r2SCAN+rVV10 predicts that bismuth indate (BiInO3) (Pnma, orthorhombic) has a volume of the conventional unit cell (Z = 4) of 271.9 Å³.
GGA-PBE gives Sn4CuPd3 (P-3m1, trigonal) a unit-cell volume (8 atoms) of 162.6 Å³.
DFT-LDA predicts that cubic ceria has a unit cell volume (Z = 4) of 154.2 Å³ and a volume per atom of 12.85 Å³.
r2SCAN+rVV10 predicts that CdCs4Sb2Cl12 (R-3m, rhombohedral) has a unit cell volume (hexagonal axes, 57 atoms) of 1788 Å³.
PET-OMat-S (machine-learned potential) gives Ga5RhZr3 (P-62m, hexagonal) a cell volume of 158.4 Å³ and a number of atoms in the cell of 9.
r²SCAN predicts that InMgY3 (Cmcm, orthorhombic) has a conventional cell volume of 564.8 Å³ and a number of atoms in the cell of 20.
RPBE predicts that CuAu-ordered GaInP2 has a unit cell volume of 97.40 Å³ and a number of formula units Z of 1.
r2SCAN+rVV10 predicts that thallium hexafluoroantimonate (TlSbF6) (R-3, rhombohedral) has a unit-cell volume (hexagonal axes) of 368.4 Å³, a number of formula units Z of 3 and a volume per atom of 15.35 Å³.
DFT-LDA predicts that SnAgCo2 (P4/mmm, tetragonal) has a unit-cell volume of 53.97 Å³, a number of formula units Z of 1 and a volume per atom of 13.49 Å³.
MACE-MPA-0 (machine-learned potential) gives CuCa2N2 (C2/m, monoclinic) (remark: doubtful: it relaxed to a cell whose proportions differ from the given one's by over 8%) a cell volume V (Z = 4) of 325.4 Å³.
DFT-LDA gives In2AlPAs2 (Cm) a unit cell volume (Z = 2) of 294.8 Å³ and a volume per atom of 24.56 Å³.
rev-vdW-DF2 predicts that BePbS2 (P3m1, trigonal) has a cell volume (Z = 2) of 171.9 Å³.
GGA-PBEsol predicts that NiAgCu2 (P4/mmm) has a cell volume V (4 atoms) of 49.60 Å³.
PET-OMat-S (machine-learned potential) gives BiSrO3 (C2/m, monoclinic) a cell volume V of 324.0 Å³ and a number of formula units Z of 4.
r²SCAN predicts that Bi8S3 (R-3m) has a conventional cell volume (hexagonal axes, 33 atoms) of 1056 Å³ and a volume per atom of 31.99 Å³.
MACE-MPA-0 (machine-learned potential) gives Sn2Sb2Se5 (Cm, monoclinic) a cell volume (Z = 2) of 534.1 Å³.
r²SCAN gives Au2Pd2Ca7 (Imm2, orthorhombic) a unit cell volume (Z = 2) of 610.3 Å³ and a volume per atom of 27.74 Å³.
r²SCAN gives Nb2AgSe4 (Cmce, orthorhombic) a unit-cell volume of 1282 Å³ and a number of atoms in the cell of 56.
r²SCAN gives K2H2S (I4/mmm, tetragonal) a unit cell volume of 205.0 Å³ and a number of atoms in the cell of 10.
SevenNet-l3i5 (machine-learned potential) gives In3NAsSb (P3m1, trigonal) a unit-cell volume of 317.7 Å³, a number of atoms in the cell of 12 and a volume per atom of 26.47 Å³.
PET-MAD-S 1.6 (machine-learned potential) gives omega-phase titanium a conventional cell volume (3 atoms) of 51.37 Å³ and a volume per atom of 17.12 Å³.
r²SCAN predicts that CuAuSr2 (Fm-3m, cubic) has a unit cell volume (Z = 4) of 432.6 Å³ and a volume per atom of 27.04 Å³.
GGA-PBEsol gives AlNiMn (P4/nmm, tetragonal) a cell volume (6 atoms) of 67.53 Å³.
MACE-MPA-0 (machine-learned potential) predicts that barium copper sulfur fluoride (BaCuSF) (P4/nmm, tetragonal) has a unit cell volume of 158.4 Å³, a number of atoms in the cell of 8 and a volume per atom of 19.80 Å³.
r2SCAN+rVV10 predicts that SnBiSbTe4 (R3m, rhombohedral) has a cell volume (hexagonal axes, Z = 3) of 698.6 Å³.
r²SCAN predicts that InMnTl2O6 (P1, triclinic) has a volume of the conventional unit cell (Z = 1) of 126.3 Å³ and a volume per atom of 12.63 Å³.
Stillinger-Weber (force field) gives Zn4Cd2STe2Se3 (Cm, monoclinic) a conventional cell volume (24 atoms) of 619.4 Å³.
r²SCAN gives Ga2InZnSr (Imm2, orthorhombic) a unit cell volume (Z = 2) of 221.7 Å³ and a volume per atom of 22.17 Å³.
r2SCANh predicts that Ag16Ga15AsTe8S24 (P1) has a unit cell volume of 1512 Å³, a number of formula units Z of 1 and a volume per atom of 23.62 Å³.
HSE gives VTaSr3O8 (R3m, rhombohedral) a volume of the unit cell (hexagonal axes) of 586.4 Å³ and a number of formula units Z of 3.
PET-OMat-S (machine-learned potential) gives VTa4C5 (R-3m, rhombohedral) a unit cell volume (hexagonal axes) of 324.4 Å³ and a number of formula units Z of 3.
PBE+U predicts that Mn6Cr2KO16 (P-1, triclinic) has a unit cell volume of 291.5 Å³ and a number of atoms in the cell of 25.